hexagonal Y(OH)3 | r2SCAN | wavenumber of the most intense infrared band: 171 cm-1 | intensity of the strongest infrared line: 1373 km/mol | infrared intensity sum: 3121 km/mol | highest infrared-active longitudinal optical mode frequency: 3803 cm-1
rhombohedral Sc6WO12 (space group R-3), -2% uniaxial deformation along [1-100] | r2SCAN | hole effective mass (harmonic mean over directions): 1.159 m_0 | E_strained − E_unstrained: 2.742 meV/atom | uniaxial stress (tension positive): -3.641 GPa
tetragonal AgMg2GaSe4 (space group I-42m) | r2SCAN+rVV10 | E_form: -0.98 eV/atom
La12Co6Au (space group Im-3) | r2SCAN | average Bader volume of La: 27.9 Å3 | average Bader volume of Co: 22.0 Å3 | average Bader volume of Au: 42.2 Å3
orthorhombic ScHfAg6 (space group Pmm2) | r2SCAN | DOS(EF): 0.45 per eV per atom
orthorhombic Sc6Ni5Pt (space group Cmmm) | r2SCAN | stiffness coefficient c44: 52.0 GPa | stiffness coefficient c55: 52.6 GPa | stiffness coefficient c66: 44.6 GPa
tetragonal Li10BaLa4Al4SiO20 (space group I-42m) | PBEsol, at the ground state's structure | predicted Ce³⁺ 5d level position below the host CBM: 0.78 eV
tetragonal Zr5AlPb2 (space group I4/mcm) | r2SCAN | μ0M: 0.047 T | spin polarisation at the Fermi level: -32 %